{"compound": "BaAg12", "space_group": "I4/mmm, #139", "method": "r²SCAN", "unit cell volume [Å³]": 516.1, "number of atoms in the cell": 26}